C₄H₁₂I₅N in C2/c | r2SCAN+rVV10 | volume of the conventional unit cell 1453 Å³ | number of atoms in the cell 88
NbRu₅ in P6̄2m | AM05 | volume of the conventional unit cell (6 atoms) 83.59 Å³